Cu9Ta16O48 (Fmmm) by r²SCAN (remark: the magnetic order is undecided) -> total magnetic moment per formula unit 7.00 μB
L21 MnPd2In by PBEsol+SOC -> total magnetic moment per formula unit 4.20 μB
Sc2Cr2O7 (C2/m) by r²SCAN+U -> total magnetic moment per formula unit 0.00 μB
α-SnSe (Pnma) by r²SCAN+rVV10 -> total magnetic moment per formula unit 0.00 μB
LiIrF6 (R-3) by r²SCAN (remark: other calculations of this phase find no net moment) -> total magnetic moment per formula unit 2.0 μB
Mn3Ge (Pm-3n) by TM (remark: other calculations of this phase find no net moment) -> total magnetic moment per formula unit 4.00 μB
PdFe (P-3m1) by DFT-LDA -> total magnetic moment per formula unit 3.09 μB
GdMnGe2O7 (Cmme) by r²SCAN+U -> total magnetic moment per formula unit 0.00 μB